DFT results

With r2SCAN+D4, we obtain for Si(SO4)2 (P-3) a magnetic moment of 0.00 μB per formula unit.

With PBE, we obtain for TiCl₂ (Fm3̄m, #225) (remark: another spin order may be lower) a magnetic moment of 2.00 μB per formula unit.

Calculations on MoSnZrO₆ (Cm, #8) with r2SCAN (remark: another spin order may be lower) yield a magnetic moment of 2.00 μB per formula unit.

Calculations on LiClF₂ (C2, #5) with r2SCAN yield a magnetic moment of 0.00 μB per formula unit.

Calculations on Ga₃BAs₄ (Pmn2₁, #31) with r2SCAN yield a magnetic moment of 0.00 μB per formula unit.

Calculations on TcAlLiO₄ (Imm2, #44) with r2SCAN yield a magnetic moment of 0.00 μB per formula unit.

With r2SCAN+rVV10, we obtain for NaC₄Bi₂ (P2₁/m, #11) a magnetic moment of 0.00 μB per formula unit.

Calculations on tetragonal Nb₃Si with r2SCAN yield a magnetic moment of 0.00 μB per formula unit.

Calculations on MoNiO₃ (P1̄, #2) with r2SCAN yield a magnetic moment of 0.00 μB per formula unit.

With r2SCAN, we obtain for Ta₂BaNa₂O₇ (I4/mmm, #139) a magnetic moment of 0.00 μB per formula unit.

Calculations on FeTe (Fm3̄m, #225) with rSCAN (remark: not the ground state) yield a magnetic moment of 3.27 μB per formula unit.

With LDA, we obtain for Fe2NiB3 (Cmcm) (remark: another spin order may be lower) a magnetic moment of 1.47 μB per formula unit.

With HSE06, we obtain for PuNaKCl₆ (Cm, #8) (remark: another spin order may be lower) a magnetic moment of 4.00 μB per formula unit.

With r2SCAN, we obtain for CsAgCl2 (Cmme) a magnetic moment of 0.00 μB per formula unit.

With r2SCAN, we obtain for Li2PdH3 (Cmcm) a magnetic moment of 0.00 μB per formula unit.

Calculations on Ru₂Sc₇Te₂ (Imm2, #44) with r2SCAN+rVV10 (remark: the magnetic order is undecided) yield a magnetic moment of 0.00 μB per formula unit.

With r2SCAN, we obtain for Mg2Hf2C (P-3m1) a magnetic moment of 0.00 μB per formula unit.

Calculations on VTaO₄ (C2/m, #12) with r2SCAN+U yield a magnetic moment of 0.00 μB per formula unit.

Calculations on LiAc(SO4)2 (P-3m1) with r2SCAN yield a magnetic moment of 0.00 μB per formula unit.

Calculations on AlNi₄Dy (Cmmm, #65) with r2SCAN (remark: 4f moments left out) yield a magnetic moment of 0.00 μB per formula unit.

With r2SCAN+D4, we obtain for brannerite V₂CdO₆ a magnetic moment of 0.00 μB per formula unit.

With r2SCAN, we obtain for Ga3F8 (C2/c) a magnetic moment of 0.00 μB per formula unit.

With r2SCAN, we obtain for Li2La2Cr3O10 (Immm) (remark: another spin order may be lower) a magnetic moment of 6.00 μB per formula unit.

Calculations on ZnCoIrTa (F4̄3m, #216) with PBEsol+SOC (remark: other calculations of this phase find no net moment) yield a magnetic moment of 0.96 μB per formula unit.

With PBEsol, we obtain for Ga₃Al₃Mn₂ (C222, #21) (remark: another spin order may be lower) a magnetic moment of 3.66 μB per formula unit.

Calculations on Mo₃TlS₃ (P6₃/m, #176) with r2SCAN yield a magnetic moment of 0.00 μB per formula unit.

With r2SCAN, we obtain for ZrTe (P6̄m2, #187) a magnetic moment of 0.00 μB per formula unit.

Calculations on ScSBr (P3m1, #156) with r2SCAN+rVV10 yield a magnetic moment of 0.00 μB per formula unit.

Calculations on Cu20NbO12(AsO4)7 (P1) with r2SCAN+U yield a magnetic moment of 0.00 μB per formula unit.

With r2SCAN, we obtain for C36 Laves phase Ni₂Mg (remark: the magnetic order is undecided) a magnetic moment of 0.54 μB per formula unit.

With r2SCAN+rVV10, we obtain for Ga₂Ca₃O₆ (I4/mmm, #139) a magnetic moment of 0.00 μB per formula unit.

Calculations on Ni₇PtPdFe₃ (Pmmm, #47) with AM05 (remark: another spin order may be lower) yield a magnetic moment of 14.08 μB per formula unit.